## UMoC$_2$ (space group Pnma, No. 62)
r2SCAN results
unit cell volume (Z = 4): 202.9 Å³

## NiPt6Cu (space group Fm-3m)
r2SCAN results
unit cell volume: 458.6 Å³
number of formula units Z: 4